MACE-MPA-0 (machine-learned potential) run on quaternary Heusler MnCoNiSn [#216], -0.5% biaxial strain in the (001) plane (remark: without LO-TO splitting) finished: maximum zone-center phonon frequency (no LO-TO splitting) = 206 cm^-1
DFT (r2SCAN) run on KBaBiI6 [#149] finished: theoretical density = 4.129 g/cc, average nearest-neighbor distance = 3.195 Å, lattice constant a = 8.416 Å, c lattice constant = 7.520 Å, Ba-site bond length averaged over the 6 nearest neighbours = 3.445 Å
DFT (r2SCAN) run on MgPtCuZn [#216] finished: average Bader charge of Mg = 1.61 e, average Bader charge of Pt = -1.69 e, average Bader charge of Cu = -0.25 e, average Bader charge of Zn = 0.33 e
r2SCAN+U+rVV10 run on K6VBr8 [#225] finished: ΔH_f = -1.80 eV atom⁻¹
DFT (r2SCAN) run on Pt3V2Se8 [#55] finished: K/G = 1.90, longitudinal elastic wave velocity (v_l) = 2.76 km/s, transverse elastic wave velocity v_t = 1.53 km/s, mean sound velocity v_m = 1.71 km/s, characteristic Debye temperature Θ = 181 K, minimum phonon thermal conductivity = 0.41 W m-1 K-1
r2SCAN+U run on BaMgCo2F8 [#2] finished: Neel temperature = 5.8 K, magnetic ordering temperature in the mean-field approximation = 16 K, paramagnetic Curie–Weiss temperature = 6.2 K, energy span of the magnon dispersion = 4.6 meV, maximum spin wave speed c_max = 0.58 km/s, lowest magnon velocity = 0.19 km/s
r2SCAN+U+rVV10 shifted to the HSE06 gap run on Mg5VCl12 [#12] finished: refractive index at 589 nm normal to the ab plane = 1.71, index of refraction at 27° to the b-axis for a wavelength of 589 nm = 1.74, index of refraction at 27° to the a-axis for a wavelength of 589 nm = 1.74
hybrid DFT (HSE06) run on Li3BP2O8 [#2] finished: ion-clamped dielectric constant = 2.44, index of refraction = 1.56, birefringence Δn = 0.041, below-gap reflectance = 0.048, electronic polarizability α_e = 10.8 Å³ per formula unit
DFT (r2SCAN) run on Au2Ni2SnBi [#63] finished: D(E) averaged from about 0.4 eV below to about 0.4 eV above E_F = 0.674 states/eV per atom
hybrid DFT (HSE06) run on CrVO3 [#148] finished: calculated min. direct gap = 2.78 eV
DFT (r2SCAN) run on Hf2NbB2 [#127] finished: absorptive part of the interband relative permittivity at 0.5 eV = 63, absorptive part of the interband relative permittivity at 0.75 eV = 43, absorptive part of the interband relative permittivity at 1 eV = 38, absorptive part of the interband relative permittivity at 1.25 eV = 34, absorptive part of the interband relative permittivity at 1.5 eV = 20, absorptive part of the interband relative permittivity at 2 eV = 12
r2SCAN+rVV10 run on CuTe2 [#164] finished: DOS at E_F with SOC = 0.51 per eV per atom